| formula | space group | case | theory | result | experimental value |
|---|---|---|---|---|---|
| K3Li2RuF9 | P-3m1 | - | HSE06 | calculated minimum direct band gap 2.47 eV | - |
| tetragonal HfGeO₄ | I4₁/a | - | PBEsol | density 8.550 g cm⁻³; mean NN distance 1.836 Å; lattice parameter a 4.843 Å; cell length c 10.44 Å; average distance between Hf and its 8 nearest neighbours 2.176 Å | a = 4.85, c = 10.5 Å (scheelite) |
| tetragonal AgCuAl₂Se₄ | I4̄2m | - | HSE06 | formation enthalpy -0.76 eV per atom | - |
| monoclinic In₂NbCl₆ | P2₁/c | - | r2SCAN+rVV10 shifted to the HSE06 gap | long-wavelength index of refraction 2.21; high-frequency dielectric constant ε∞ 4.89; real part of the complex refractive index at 589 nm 2.24; birefringence in the long-wavelength limit 0.110; Δn at 589 nm 0.542; direct-transition absorption onset at α = 1 × 10⁴ cm⁻¹ 1.62 eV | - |
| Pt3Pd | Pm-3m | - | r2SCAN | frequency of the lowest Γ-point optical mode (negative values denote imaginary frequencies) 121.5 cm^-1; electron-phonon coupling parameter 0.524; electronic mean free path at T = 300 K 5.813 nm | - |
| P-4m2 InGaP2(100) [zincblende (110)] on C2/m Ga2O3(100) | - | - | r2SCAN+rVV10 | ideal work of separation (W_sep) 0.568 J/m²; shortest distance across the interface 2.29 Å; potential step due to the interface dipole -0.0989 eV | - |
| Nb6WIr | Amm2 | Sn substituting for Nb (site 1 of 4), 1 in 24 | r2SCAN+SOC | DOS within ~0.4 eV of EF 0.634 states/eV per atom | - |
| tetragonal ordered Mg₀.₅Cd₀.₅SiP₂ | I4̄ | - | r2SCAN | powder d_eff 46.9 pm/V; d_max for E(2ω) ∥ E(ω) 64.1 pm/V; Miller's rule coefficient Δ 0.105 pm/V | - |
| A15 Cr₃Si | - | - | r2SCAN | shear elastic modulus 160 GPa; modulus of elasticity in tension 353 GPa | shear modulus 137 GPa, Young's modulus 351 GPa |
| orthorhombic Ca₄BiAsO | Cmcm | - | PBEsol | formation enthalpy -1.65 eV per atom | - |
| beta-InSe | - | - | LDA | cell volume per atom 28.4 A^3/atom | - |
| hexagonal YMn₆As₄ | P6̄m2 | - | r2SCAN | electric field gradient Vzz at Y -2.30 ×10²¹ V/m²; yttrium electric field gradient (EFG) asymmetry parameter 0.19 | - |